Simulation summary

compound; symmetry; system; functional; remark; calculated band-gap energy [eV]
NaNCO; R3m; (0001)-plane biaxial strain: +2.4%; HSEsol; -; 5.8
Na3VSe4; I-43m; -; r²SCAN; -; 0.9
NaAlTe2; I4/mcm; -; PBE; -; 1.3
HfTa3Nb2N6; P3m1; -; LDA; -; 0.0
VSc; Pm-3m; -; PBEsol; not the ground state; 0.0
TlAgTe; Pnma; -; HSE06; -; 1.1
HfAuIn; F-43m; -; PBE; -; 0.3
CsAsS2; P21/c; -; r²SCAN; -; 2.7